DFT results

RuPtP4 in P21 | r2SCAN+rVV10 | first-step O$_{2}$ uptake by mass: 9.5 %